First-principles data

r2SCAN predicts that Mg2Sn(CN2)N2 (P-3m1, #164) has a cell volume (Z = 1) of 87.28 Å³. PET-OMAD-S (machine-learned potential) gives Ba2NiSbO6 (Fm-3m) a cell volume of 513.5 Å³, a number of atoms in the cell of 40 and a volume per atom of 12.84 Å³. AM05 predicts that RbMgSbI6 (P312, #149) has a cell volume (9 atoms) of 425.7 Å³ and a volume per atom of 47.30 Å³. AM05 gives simple cubic Sb a cell volume of 28.95 Å³, a number of atoms in the cell of 1 and a volume per atom of 28.95 Å³. PBE gives W4Ge3Si5 (Cm, #8) a cell volume of 344.1 Å³ and a number of formula units Z of 2. PBEsol gives Ti2ZnN (Cmcm, #63) a cell volume (16 atoms) of 197.6 Å³ and a volume per atom of 12.35 Å³. PET-OMat-S (machine-learned potential) predicts that Al has a cell volume of 65.71 Å³ and a number of atoms in the cell of 4. r²SCAN+rVV10 predicts that Bi2GeS4 (R-3m, #166) has a cell volume (hexagonal axes, 21 atoms) of 509.7 Å³. HSE06 predicts that Ba2IrCu (R3m) has a cell volume (hexagonal axes) of 428.5 Å³ and a number of formula units Z of 3. LDA predicts that Ti2CSb (P6_3/mmc, #194) has a cell volume (8 atoms) of 114.2 Å³. MACE-MPA-0 (machine-learned potential) predicts that Zr4AsP (Imma, #74) has a cell volume of 446.6 Å³ and a number of formula units Z of 4. BEEF-vdW gives NbMo5Pt2 (P-4m2, #115) a cell volume of 128.8 Å³ and a number of atoms in the cell of 8.